Simulation summary

Crystal & Space group & Case & Theory & Remark & Result \\
\hline
YBS3O12 & C2/c & interstitial H & r2SCAN with HSE06 band edges & - & (+1/−1) level relative to the valence band maximum 4.23 eV; (+1/−1) level's depth below the conduction band minimum 3.33 eV \\
fischesserite Ag3AuSe2 & - & V_Ag & HSE06 hybrid DFT & - & (0/−1) level relative to the valence band maximum 0.04 eV; (0/−1) level's depth below the conduction band minimum 0.85 eV \\
monoclinic indium gallium zinc oxide & P2/m & V_Ga-Zn_Ga pair, alloy with ordered site occupancy & r2SCAN meta-GGA & Zn_Ga–v_Ga(-4) may not be converged & (−3/−4) level relative to the valence band maximum 1.60 eV \\
2H-tungsten disulphide & - & Ni_i & r2SCAN+rVV10 with HSE06 band edges & further charges may be stable & (+1/0) level relative to the valence band maximum 0.10 eV; (+1/0) level's depth below the conduction band minimum 1.47 eV \\
orthorhombic cadmium diphosphide & - & H_i & r2SCAN with HSE06 band edges & - & (+1/−1) level relative to the valence band maximum 1.40 eV; (+1/−1) level's depth below the conduction band minimum 0.72 eV \\
monoclinic silver fluorophosphate & C2/c & Cl_O, Wyckoff site 8f, x = 0.15, y = 0.15, z = 0.11 & r2SCAN with HSE06 band edges & - & (+1/−1) level relative to the valence band maximum 2.02 eV; (+1/−1) level's depth below the conduction band minimum 0.65 eV \\
orthorhombic Ca3O7Ti2 & Cmc21 & Ti_Ca, 8b (0.19, 0.24, 0.08) & r2SCAN with HSE06 band edges & further charges may be stable & (+2/+1) level relative to the valence band maximum 3.81 eV \\
KBePO4 & Pna21 & F on O's site, site 4a at 0.01 0.59 0.01 & HSE06 hybrid DFT & - & (+1/−1) level relative to the valence band maximum 4.45 eV; (+1/−1) level's depth below the conduction band minimum 2.76 eV \\
sulvanite-type copper tantalum sulfide & - & substitutional terbium impurity at the copper site & r2SCAN with HSE06 band edges & 4f levels left out & (+2/+1) level relative to the valence band maximum 1.20 eV; (+2/+1) level's depth below the conduction band minimum 1.72 eV; (+1/0) level relative to the valence band maximum 2.05 eV; (+1/0) level's depth below the conduction band minimum 0.87 eV; (0/−1) level relative to the valence band maximum 2.72 eV; (0/−1) level's depth below the conduction band minimum 0.20 eV \\
alpha-vanadia & - & S_O, Wyckoff position 4e at (0.25, 0.1, 0.49) & r2SCAN+rVV10 with HSE06 band edges & further charges may be stable & (+4/+3) level relative to the valence band maximum 1.76 eV; (+4/+3) level's depth below the conduction band minimum 1.50 eV; (+3/0) level relative to the valence band maximum 2.14 eV; (+3/0) level's depth below the conduction band minimum 1.12 eV \\
orthorhombic B2CaLi4O6 & Pnnm & Li_Ca & r2SCAN with HSE06 band edges & further charges may be stable & (0/−1) level relative to the valence band maximum 1.85 eV; (0/−1) level's depth below the conduction band minimum 4.83 eV \\
monoclinic AlInTe3 & Cc & Mg_Al & r2SCAN+rVV10 with HSE06 band edges & - & (0/−1) level relative to the valence band maximum 0.07 eV; (0/−1) level's depth below the conduction band minimum 1.53 eV \\
orthorhombic ordered Mg0.75Hg0.25Se & Pmn21 & Mg_i & HSE06 hybrid DFT & further charges may be stable & (+2/0) level relative to the valence band maximum 1.47 eV; (+2/0) level's depth below the conduction band minimum 1.10 eV \\
MgGa2SnAs4 & I-42m & As vacancy & r2SCAN+rVV10 with HSE06 band edges & - & (+1/0) level relative to the valence band maximum 0.86 eV; (+1/0) level's depth below the conduction band minimum 0.31 eV; (0/−1) level relative to the valence band maximum 0.91 eV; (0/−1) level's depth below the conduction band minimum 0.26 eV \\
ZnGa2O4 & Imma & Zn vacancy & r2SCAN with HSE06 band edges & further charges may be stable & (−1/−2) level relative to the valence band maximum 1.19 eV; (−1/−2) level's depth below the conduction band minimum 2.18 eV \\
orthorhombic osmium sesquisilicide & Pbcn & In_Si, 8d: 0.13, 0.4, 0.4 & HSE06 hybrid DFT & - & (0/−1) level relative to the valence band maximum 0.00 eV; (0/−1) level's depth below the conduction band minimum 1.42 eV \\
beta-trisilicon tetranitride & P63/m & V_Si & r2SCAN with HSE06 band edges & - & (−3/−4) level relative to the valence band maximum 3.59 eV; (−3/−4) level's depth below the conduction band minimum 2.18 eV \\
orthorhombic yttrium trifluoride & Pnma & Li_i & DD-RSH-CAM & further charges may be stable & (+1/0) level relative to the valence band maximum 11.69 eV; (+1/0) level's depth below the conduction band minimum 1.86 eV \\
beta-magnesium molybdate & C2/m & Cl_O, Wyckoff 8j, x = 0.14, y = 0.36, z = 0.61 & r2SCAN with HSE06 band edges & - & (+1/0) level relative to the valence band maximum 3.34 eV; (+1/0) level's depth below the conduction band minimum 1.86 eV; (0/−1) level relative to the valence band maximum 4.65 eV; (0/−1) level's depth below the conduction band minimum 0.55 eV \\
rhombohedral In6O12Te & R-3 & In_i & DD-RSH-CAM & further charges may be stable & (+3/+2) level relative to the valence band maximum 3.82 eV; (+3/+2) level's depth below the conduction band minimum 0.12 eV; (+2/+1) level relative to the valence band maximum 3.89 eV; (+2/+1) level's depth below the conduction band minimum 0.06 eV; (+1/0) level relative to the valence band maximum 3.93 eV; (+1/0) level's depth below the conduction band minimum 0.01 eV \\
monoclinic C4N5Rb & P21/c & S_N, Wyckoff position 4e at (0.12, 0.63, 0.91) & r2SCAN with HSE06 band edges & further charges may be stable & (+1/0) level relative to the valence band maximum 2.97 eV; (+1/0) level's depth below the conduction band minimum 2.02 eV \\
trigonal InLiMo3O8 & P3m1 & Mg_In & HSE06 hybrid DFT & further charges may be stable & (0/−1) level relative to the valence band maximum 0.72 eV; (0/−1) level's depth below the conduction band minimum 1.96 eV \\
BaLa2In2O7 & P42/mnm & Zr on La's site & HSE06 hybrid DFT & - & (+1/−1) level relative to the valence band maximum 3.72 eV; (+1/−1) level's depth below the conduction band minimum 0.37 eV \\
cubic Cu3La3Sb4 & I-43d & Te_Sb & r2SCAN with HSE06 band edges & - & (+1/0) level relative to the valence band maximum 0.53 eV; (+1/0) level's depth below the conduction band minimum 0.01 eV \\